Calculated properties

InAlSe₃ (Cmc2₁), temperature: 600 K by r2SCAN+rVV10 -> cubic anharmonic force as a percentage of the harmonic force at classical thermal displacements 26, 4ph percentage of the scattering rate of heat-carrying modes 12, wave-like tunneling share of κ_L in percent 10